Calculated properties

r2SCAN meta-GGA run on HfCuGe [I4/mmm] finished: density = 10.96 g/cm³, energy above competing phases = -64 meV/atom, cohesive energy = 5.26 eV/atom, states at Fermi level = 0.24 per eV per atom